Calculated properties

At the PBEsol+DMFT level, the (110) surface plane of intermetallic TiPtAu (space group No. 107) (4.7 Å film) shows a Sommerfeld parameter γ of 6.276 mJ/(mol K²).

At the r2SCAN, harmonic level, YRu2Si2 (space group I4/mmm) shows a first phonon band gap edge ratio from r2SCAN (upper/lower, 1 when there is no gap) of 1.4, a DFT-r2SCAN zero point energy of 44.9 meV/atom and a S_vib(298 K, r2SCAN) of 129.5 J/(mol K).

At the DFT-r2SCAN level, intermetallic FePd2Pt9 (space group No. 123) shows an energy above hull (E_hull) of 1 meV/atom, a cohesive energy of the solid of 5.47 eV/atom, a DOS at the Fermi level of 1.13 per eV per atom, a band value of the electronic specific heat coefficient of 31.9 mJ/(mol K²), a density ρ of 18.67 g/cm^3 and a ΔEf with SOC of -0.126 eV/atom.

At the DFT-r2SCAN level, BaNiAs2 (barium nickel arsenide) (space group No. 63) shows an energy above hull (E_hull) of 33 meV/atom, a cohesive energy of the solid of 3.91 eV/atom, a DOS at the Fermi level of 0.36 per eV per atom, a band value of the electronic specific heat coefficient of 3.44 mJ/(mol K²) and a density ρ of 6.64 g/cm^3.

At the PBEsol+DMFT level, Zn2Ni12CuAg (space group Cmmm) shows a Sommerfeld parameter γ of 192.5 mJ/(mol K²).

According to DFT-r2SCAN, Pd4SiP (space group Pnma) has an energy above hull (E_hull) of 10 meV/atom, a cohesive energy of the solid of 4.67 eV/atom, a DOS at the Fermi level of 0.35 per eV per atom, a band value of the electronic specific heat coefficient of 4.98 mJ/(mol K²) and a density ρ of 9.38 g/cm^3.

At the DFT-r2SCAN level, intermetallic Co2Al (space group No. 164) shows an energy above hull (E_hull) of 36 meV/atom, a cohesive energy of the solid of 4.67 eV/atom, a DOS at the Fermi level of 0.43 per eV per atom, a band value of the electronic specific heat coefficient of 3.06 mJ/(mol K²) and a density ρ of 7.00 g/cm^3.

At the r2SCAN+rVV10 level, glassy Nb18.5Ti11.8O69.7 (remark: a learned potential made the glass) shows a S_vib(300 K) of 2.24 k_B per atom and a vibrational zero-point energy of 72.9 meV/atom.

According to PBEsol+DMFT, LaCu2O4 (lanthanum copper oxide) (space group No. 88) has a Sommerfeld parameter γ of 14.252 mJ/(mol K²).

At the PBEsol+DMFT level, intermetallic MgZrNi4 (space group No. 216) shows a Sommerfeld parameter γ of 8.874 mJ/(mol K²).

At the DFT-r2SCAN level, TiSb2 (titanium antimonide) (space group No. 12) shows an energy above hull (E_hull) of 64 meV/atom, a cohesive energy of the solid of 3.61 eV/atom, a DOS at the Fermi level of 0.73 per eV per atom, a band value of the electronic specific heat coefficient of 5.13 mJ/(mol K²), a density ρ of 7.06 g/cm^3 and a ΔEf with SOC of -0.352 eV/atom.

According to DFT-r2SCAN, intermetallic La8RuRh3 (space group No. 21) has an energy above hull (E_hull) of 32 meV/atom, a cohesive energy of the solid of 5.01 eV/atom, a DOS at the Fermi level of 0.82 per eV per atom, a band value of the electronic specific heat coefficient of 23.3 mJ/(mol K²) and a density ρ of 6.36 g/cm^3.